{"compound": "AlAs5In4", "space_group": "#82", "system": "Hg substituting for In, sublattice concentration 1/16", "method": "r2SCAN", "substitutional energy [eV]": 1.6}
{"compound": "Nb3Te4", "space_group": "#176", "system": "Mn substituting for Nb, sublattice concentration 1/18", "method": "HSE06", "remark": "doubtful: it includes the strain energy of another functional's geometry", "substitutional energy [eV]": 0.7}
{"compound": "cubic KO3Ta", "system": "Pt substituting for Ta, sublattice concentration 1/7", "method": "r2SCAN", "substitutional energy [eV]": 10.6}
{"compound": "CuInLu", "space_group": "#157", "system": "Ca substituting for Lu, sublattice concentration 1/9", "method": "MACE-MPA-0 (machine-learned potential)", "substitutional energy [eV]": 0.4}
{"compound": "SrPt2Zn3", "space_group": "P6/mmm", "system": "La substituting for Sr, 1 in 6", "method": "TM", "remark": "doubtful: it includes the strain energy of another functional's geometry", "substitutional energy [eV]": -0.7}
{"compound": "Ag5Ca6Ir", "space_group": "#12", "system": "Cd substituting for Ag (next to 8 Ca), sublattice concentration 1/15", "method": "r2SCAN+SOC", "remark": "doubtful: it includes the strain energy of another functional's geometry", "substitutional energy [eV]": 0.0}
{"compound": "CdIn2Se4", "space_group": "#141", "system": "Zn substituting for In, sublattice concentration 1/8", "method": "r2SCAN", "substitutional energy [eV]": 1.4}
{"compound": "CsRb4I5", "space_group": "R-3m", "system": "Tl substituting for Rb (site 2 of 2), 1 in 12", "method": "r2SCAN+D3(BJ)-ATM", "remark": "doubtful: it includes the strain energy of another functional's geometry", "substitutional energy [eV]": 2.1}